First-principles data

formula & symmetry & case & theory & remark & reflectance at 589 nm [%] & refractive index at 589 nm & extinction coefficient at 589 nm \\
\hline
PdIn2F5 & P4/mmm & +2% biaxial strain in the (001) plane & PBEsol & doubtful: the k-mesh, or the interpolation on it, may be too coarse & 5.674 & 1.609 & 0.128 \\